compound  space group  case  method  mean effective mass of conduction electrons from one-shot GW [mₑ]
RbSnS₃  P-1, no. 2  start: r²SCAN, carriers: electrons  G0W0 from r2SCAN, with spin-orbit coupling where it matters, averaged at 300 K, over all directions  0.74